{"formula": "Al₄NiGdGe₂", "sg": "R3̄m, no. 166", "xc": "DFT (r2SCAN)", "gadolinium 5d density of states at the Fermi energy per eV per gadolinium atom": 0.16, "gadolinium 4f density of states at the Fermi energy per eV per gadolinium atom": 0.025, "nickel 3d density of states at the Fermi energy per eV per nickel atom": 0.14, "aluminum 3p density of states at the Fermi energy per eV per aluminum atom": 0.13, "germanium 4s density of states at the Fermi energy per eV per germanium atom": 0.005, "germanium 4p density of states at the Fermi energy per eV per germanium atom": 0.16}
{"formula": "Zn₇Ir₄La₃", "sg": "C2/m, no. 12", "xc": "DFT (r2SCAN)", "lanthanum 5d density of states at the Fermi energy per eV per lanthanum atom": 0.63, "lanthanum 4f density of states at the Fermi energy per eV per lanthanum atom": 0.079, "iridium 5d density of states at the Fermi energy per eV per iridium atom": 0.38, "zinc 3d density of states at the Fermi energy per eV per zinc atom": 0.009}
{"formula": "Zn₃Ag₂Ba₃", "sg": "Cmcm, no. 63", "xc": "DFT (r2SCAN)", "barium 5d density of states at the Fermi energy per eV per barium atom": 1.15, "silver 4d density of states at the Fermi energy per eV per silver atom": 0.033, "zinc 3d density of states at the Fermi energy per eV per zinc atom": 0.004}
{"formula": "Ir₂TiMg", "sg": "P4/mmm, no. 123", "xc": "DFT (r2SCAN)", "titanium 3d density of states at the Fermi energy per eV per titanium atom": 0.11, "iridium 5d density of states at the Fermi energy per eV per iridium atom": 0.22}
{"formula": "MoW₁₄Zr", "sg": "Cmmm, no. 65", "xc": "DFT (r2SCAN)", "zirconium 4d density of states at the Fermi energy per eV per zirconium atom": 0.24, "tungsten 5d density of states at the Fermi energy per eV per tungsten atom": 0.31, "molybdenum 4d density of states at the Fermi energy per eV per molybdenum atom": 0.32}
{"formula": "Y8Ge3CTe4", "sg": "R-3m", "xc": "r²SCAN+rVV10", "yttrium 4d density of states at the Fermi energy per eV per yttrium atom": 0.091, "germanium 4s density of states at the Fermi energy per eV per germanium atom": 0.00, "germanium 4p density of states at the Fermi energy per eV per germanium atom": 0.094, "carbon 2p density of states at the Fermi energy per eV per carbon atom": 0.029, "tellurium 5s density of states at the Fermi energy per eV per tellurium atom": 0.00, "tellurium 5p density of states at the Fermi energy per eV per tellurium atom": 0.044}
{"formula": "CuPt₈Ca₃", "sg": "R3m, no. 160", "xc": "DFT (r2SCAN)", "calcium 3d density of states at the Fermi energy per eV per calcium atom": 0.22, "platinum 5d density of states at the Fermi energy per eV per platinum atom": 0.57, "copper 3d density of states at the Fermi energy per eV per copper atom": 0.090}
{"formula": "La₄N₃", "sg": "R3̄m, no. 166", "xc": "r²SCAN+rVV10", "lanthanum 5d density of states at the Fermi energy per eV per lanthanum atom": 0.47, "lanthanum 4f density of states at the Fermi energy per eV per lanthanum atom": 0.056, "nitrogen 2p density of states at the Fermi energy per eV per nitrogen atom": 0.051}